We ran r2SCAN meta-GGA on Y12Ni6Sn [No. 204] and found that its 4d orbital population per Y atom (occupied states) is 2.1, its E_F-referenced center of mass of the occupied Y 4d partial DOS is -1.58 eV, its 3d orbital population per Ni atom (occupied states) is 8.9, its E_F-referenced center of mass of the occupied Ni 3d partial DOS is -2.04 eV, its 5s orbital population per Sn atom (occupied states) is 1.4 and its E_F-referenced center of mass of the occupied Sn 5s partial DOS is -7.52 eV.
We ran r2SCAN meta-GGA on NbNiPd [No. 63] and found that its wavelength at the reflectance minimum is 500 nm and its R at the reflectance dip is 55 %.
When Na6AgCl8 [Fm-3m] is calculated with r2SCAN meta-GGA, the unscreened Drude plasma frequency ħω_p is 0.66 eV, the lowest plasmon frequency is 0.53 eV, the photon-energy span of the clear window above the plasmon is 0.80 eV, the solar energy absorption of an opaque layer is 92 %, the visible light transmittance of a 10 nm film is 88 % and the ⟨ε_2^inter⟩ (800–2500 nm) is 0.40.
When PtSbS [No. 198] (at 4 GPa) is calculated with MS-PBEl, the reflectivity at 589 nm is 38.74 %, the refractive index at 589 nm is 3.542, the extinction coefficient at 589 nm is 1.580, the refractive index at 193 nm is 1.843 and the extinction coefficient at 193 nm is 2.177.
We ran r2SCAN meta-GGA on SrCdS2O8 [No. 148] and found that its cell volume per atom is 12.5 Å3/atom.
We ran r²SCAN+rVV10 on Ca6CuSb2 [No. 189] and found that its electric field gradient (EFG) V_zz at copper nuclei is 4.33 ×10²¹ V/m², its asymmetry parameter of the electric field gradient at Cu is 0.00, its unsigned quadrupole coupling constant (QCC) of Cu is 23.0 MHz, its highest nuclear quadrupole resonance frequency of copper is 11.5 MHz and its electric field gradient (EFG) V_zz at antimony nuclei is 0.01 ×10²¹ V/m².
We ran r2SCAN meta-GGA on LiDyO2 [No. 62] and found that its m_e* along b is 0.55 m_0, its effective mass of electrons along the crystallographic c axis is 1.2 m_0 and its conduction-band effective mass along a is 3.2 m_0.
When MnRh5Ga6 [Immm] is calculated with HSE06 hybrid DFT, the computed E_g is 0.00 eV.
We ran r2SCAN meta-GGA on Dy2Pt2Pb [No. 127] and found that its bulk modulus B_0 is 106 GPa.
We ran r2SCAN meta-GGA on NbNiCuZn [F-43m] and found that its plasma frequency is 2.81 eV, its root mean square (RMS) electron velocity on the Fermi surface is 3.38 ×10⁵ m/s and its ρ·λ is 21.9 ×10⁻¹⁶ Ω m².
When SrBi6O4(PO4)4 [No. 2] is calculated with r2SCAN meta-GGA, the bulk modulus B_0 is 68 GPa.
We ran HSE06 with spin–orbit coupling on lautite (CuAsS) and found that its undoped Seebeck coefficient α at 300 K (scattering rate ∝ DOS) is -70 μV K⁻¹, its undoped Seebeck coefficient α at 600 K (scattering rate ∝ DOS) is 35 μV K⁻¹ and its undoped Seebeck coefficient α at 900 K (scattering rate ∝ DOS) is 2 μV K⁻¹.
When Ba5Al5Bi [No. 187] is calculated with r2SCAN meta-GGA, the N(E_F) is 0.20 per eV per atom.
We ran GFN1-xTB (tight binding) on Ti2V2C3 [No. 12] (under biaxial strain of -1.5% in the (001) plane) and found that its strain energy is 5.307 meV/atom and its average in-plane stress (tensile positive) is -6.186 GPa.
When a film of P63/mmc Zr(0001) on I4/mcm KN3(101), coincidence cell 2 is calculated with r²SCAN+rVV10, the d_min (film–substrate) is 2.01 Å and the interfacial dipole is 2.42 eV.
When ZrCu2Zn3 [P6/mmm] is calculated with r2SCAN meta-GGA, the electron-phonon coupling parameter λ_ep is 0.49, the proportion of the total e-ph coupling strength λ carried by the three lowest-lying branches is 60 %, the superconducting transition temperature is 0.68 K, the anisotropic T_c is 0.79 K, the critical temperature T_c estimated with McMillan's equation is 0.79 K and the Allen–Dynes T_c is 0.80 K.
We ran r2SCAN meta-GGA on Ho4Rh7Ge6 [No. 229] and found that its formation enthalpy is -1.03 eV atom⁻¹.
When CuAl [P6/mmm] is calculated with r2SCAN meta-GGA, the N(E_F) is 0.30 per eV per atom.
We ran r2SCAN meta-GGA on ZnBeP2ON4 [No. 36] and found that its bulk modulus B_0 is 159 GPa.
When Ca3ScAg4 [P4/mmm] is calculated with r2SCAN meta-GGA, the plasma frequency is 5.29 eV, the root mean square (RMS) electron velocity on the Fermi surface is 5.68 ×10⁵ m/s, the ρ·λ is 11.0 ×10⁻¹⁶ Ω m², the lowest plasma frequency ω_p is 5.09 eV, the largest principal plasma frequency is 5.38 eV and the ρλ product along the best axis is 10.6 ×10⁻¹⁶ Ω m².
We ran r2SCAN meta-GGA on Ca2MgRh4P3 [No. 115] and found that its 4d orbital population per Rh atom (occupied states) is 8.5, its E_F-referenced center of mass of the occupied Rh 4d partial DOS is -2.95 eV, its 3p orbital population per P atom (occupied states) is 3.8 and its E_F-referenced center of mass of the occupied P 3p partial DOS is -4.48 eV.
When a film of Fm-3m LiF(100) on F-43m CuI(100) is calculated with r²SCAN+rVV10, the work of separation W_sep is 0.187 J m-2, the d_min (film–substrate) is 3.27 Å and the interfacial dipole is -0.168 eV.
We ran r²SCAN+rVV10 on LiInI4 [No. 14] and found that its electron effective mass is 1.80 m_0.
We ran r2SCAN meta-GGA on Cr5RuRh6 [No. 71] and found that its average net Bader charge per Cr atom is 0.84 e, its average net Bader charge per Ru atom is -0.09 e and its average net Bader charge per Rh atom is -0.68 e.